Simulation summary

[r2SCAN+SOC] SrCa2PbBr8 (space group P2/m): hole-band spin splitting = 0.00 meV, valence-band spin-splitting coefficient α = 0.00 eV Å, conduction band spin-splitting energy = 0.00 meV, spin-splitting coefficient α_CB = 0.00 eV Å
[r2SCAN+rVV10] a-Si0.66Al0.34O0.563N0.845 (remark: a learned potential made the glass; this method failed its lab check; its conductivities tend to be low): Allen–Feldman κ at 100 K = 0.493 W/m·K, Allen–Feldman κ at 150 K = 0.789 W/m·K, Allen–Feldman κ at 200 K = 1.02 W/m·K, Allen–Feldman κ at 250 K = 1.19 W/m·K, Allen–Feldman κ at 400 K = 1.48 W/m·K, Allen–Feldman κ at 500 K = 1.59 W/m·K
[MACE-MPA-0 (machine-learned potential)] Sn3Si7 (space group I-4m2): E_f = 0.10 eV per atom
[DFT (r2SCAN)] beta-V2N (space group P-31m), dilute Al solute (remark: it replaces V; with a chemical potential of -0.57 eV for the replaced atom): heat of solution with respect to the pure elemental solute = 0.69 eV